First-principles data

PBE+D3(BJ) gives monoclinic LiAgGeS₃ (No. 4) a unit cell volume of 252.4 Å³ and a number of atoms in the cell of 12.
HSE06 hybrid DFT predicts that tetragonal Ru₃HgSiGe (No. 139) has a unit cell volume of 338.0 Å³, a number of atoms in the cell of 24 and a volume per atom of 14.08 Å³.
r2SCAN meta-GGA predicts that monoclinic V₅Au₇ (No. 12) has a unit cell volume (Z = 2) of 391.2 Å³ and a volume per atom of 16.30 Å³.
HSE06 hybrid DFT predicts that rhombohedral In₄Al₃N₆As (No. 160) has a unit cell volume (hexagonal axes, 42 atoms) of 621.7 Å³ and a volume per atom of 14.80 Å³.
MACE-MPA-0 (machine-learned potential) gives AgSc4Zr (P4/mmm) a unit cell volume (Z = 1) of 139.0 Å³ and a volume per atom of 23.17 Å³.
BLYP predicts that chalcopyrite ZnSnP₂ has a unit cell volume (Z = 4) of 394.1 Å³.
r2SCAN meta-GGA gives TiInB (P63/mmc) a unit cell volume of 174.6 Å³, a number of atoms in the cell of 12 and a volume per atom of 14.55 Å³.
r2SCAN meta-GGA predicts that monoclinic InAsTe₃ (No. 14) has a unit cell volume of 697.6 Å³ and a number of formula units Z of 4.
HSE06 hybrid DFT gives orthorhombic TaAsO₄ (No. 33) a unit cell volume (Z = 4) of 320.4 Å³.
WC gives MnS (Cmc21) a unit cell volume (8 atoms) of 155.3 Å³.
PET-OMAD-S (machine-learned potential) predicts that cubic LiAg₂Cd (No. 225) has a unit cell volume of 270.5 Å³ and a number of formula units Z of 4.
MACE-MPA-0 (machine-learned potential) predicts that Ta2CrFe (Fm-3m) has a unit cell volume (16 atoms) of 232.5 Å³.
r2SCAN+rVV10 gives orthorhombic NbSiCl₈ (No. 71) a unit cell volume (40 atoms) of 1030 Å³.
r2SCAN meta-GGA predicts that GeB5As4 (I-4) has a unit cell volume of 274.2 Å³ and a number of atoms in the cell of 20.
MACE-MPA-0 (machine-learned potential) gives rhombohedral V₂Mn₃CoGa₂ (No. 160) a unit cell volume (hexagonal axes, 24 atoms) of 294.3 Å³ and a volume per atom of 12.26 Å³.
GGA-PBE predicts that hexagonal SmV₃Ni₂ (No. 191) has a unit cell volume (Z = 3) of 286.0 Å³.
BLYP gives orthorhombic Ba₂SmInSe₅ (No. 36) a unit cell volume of 1206 Å³, a number of formula units Z of 4 and a volume per atom of 33.51 Å³.
r2SCAN+rVV10 gives tetragonal HgCd₃Se₄ (No. 115) a unit cell volume of 228.4 Å³ and a number of atoms in the cell of 8.
EAM (force field) gives CoNi2Pd (Cmmm) a unit cell volume (8 atoms) of 96.97 Å³ and a volume per atom of 12.12 Å³.
GGA-PBE gives cubic PbZrO₃ (No. 221) a unit cell volume of 72.89 Å³ and a number of formula units Z of 1.
r2SCAN meta-GGA gives tetragonal La₈NiIr₅ (No. 82) a unit cell volume of 725.2 Å³ and a number of atoms in the cell of 28.
DFT-LDA gives CoNi3SiGe (P-6m2) a unit cell volume of 64.04 Å³ and a number of atoms in the cell of 6.
r2SCAN meta-GGA gives V2MoAl (Ama2) a unit cell volume (16 atoms) of 226.4 Å³.
GGA-PBEsol gives orthorhombic ZrTiPt₂Si₂ (No. 31) a unit cell volume of 184.0 Å³, a number of atoms in the cell of 12 and a volume per atom of 15.34 Å³.